{"compound": "α-SnS", "method": "vdW-DF3-opt2", "volume of the conventional unit cell (8 atoms) [Å³]": 195.3}
{"compound": "MgZnO2", "space_group": "Pmmn", "method": "rigid-ion Morse (force field)", "volume of the conventional unit cell [Å³]": 148.6, "number of formula units Z": 4}
{"compound": "Pb7O4(BO3)Br3", "space_group": "C2/c", "method": "LDA", "volume of the conventional unit cell [Å³]": 2876, "number of atoms in the cell": 144}
{"compound": "hcp Mn", "space_group": "P63/mmc", "method": "PBEsol", "volume of the conventional unit cell [Å³]": 20.63, "number of atoms in the cell": 2, "volume per atom [Å³]": 10.31}
{"compound": "Sc2YAlN4", "space_group": "Cm", "method": "PBEsol", "remark": "doubtful: it relaxed to a cell whose proportions differ from the given one's by over 8%", "volume of the conventional unit cell (48 atoms) [Å³]": 554.7}
{"compound": "RuCo3Al4", "space_group": "P4/mmm", "method": "MS-B86bl", "volume of the conventional unit cell (Z = 1) [Å³]": 95.55}
{"compound": "AlReO5", "space_group": "Cc", "method": "r2SCAN", "volume of the conventional unit cell (Z = 4) [Å³]": 374.9}
{"compound": "NaPt2Se3", "space_group": "R-3m", "method": "PBEsol", "volume of the conventional unit cell (hexagonal axes, 36 atoms) [Å³]": 817.4}
{"compound": "V2Mn3CoSi2", "space_group": "R3m", "method": "r²SCAN+rVV10", "volume of the conventional unit cell (hexagonal axes) [Å³]": 261.4, "number of formula units Z": 3}
{"compound": "NbMoSe4", "space_group": "C2/m", "method": "rev-vdW-DF2", "volume of the conventional unit cell [Å³]": 506.1, "number of atoms in the cell": 24}
{"compound": "ZnPaF6", "space_group": "Fm-3m", "method": "r2SCAN", "volume of the conventional unit cell (32 atoms) [Å³]": 600.3, "volume per atom [Å³]": 18.76}
{"compound": "Ni2AuSn", "space_group": "F-43m", "method": "PBEsol", "volume of the conventional unit cell (Z = 4) [Å³]": 233.5, "volume per atom [Å³]": 14.59}